SrRhCu [Imma] | r²SCAN | interband ε2 (0.5 eV): 45 | interband ε2 (0.75 eV): 38 | interband ε2 (1 eV): 26 | interband ε2 (1.25 eV): 27 | interband ε2 (1.5 eV): 30 | interband ε2 (2 eV): 18
Ac$_2$Al$_3$Si [Pmm2] | r²SCAN | interband ε2 (3 eV): 16 | interband ε2 (5 eV): 6.6